Simulation summary

When Ca2O2Cl3 (space group C2/m) is calculated with MACE-MPA-0 (machine-learned potential) (remark: doubtful: it relaxed to a cell whose proportions differ from the given one's by over 8%), the cell volume V (Z = 2) is 314.7 Å³.
We ran r²SCAN+rVV10 on orthorhombic barium zirconium sulfide Ba3Zr2S7 (space group Cmcm) and found that its cell volume V (Z = 4) is 1276 Å³ and its volume per atom is 26.58 Å³.
When Hg2Cd2S3Te (space group P4mm) is calculated with GGA-PBEsol, the cell volume V is 181.9 Å³ and the number of atoms in the cell is 8.
When monoclinic scandium indium gallium nitride ScInGa2N4 (space group C2/m) is calculated with GGA-PBEsol, the cell volume V is 170.0 Å³ and the number of formula units Z is 2.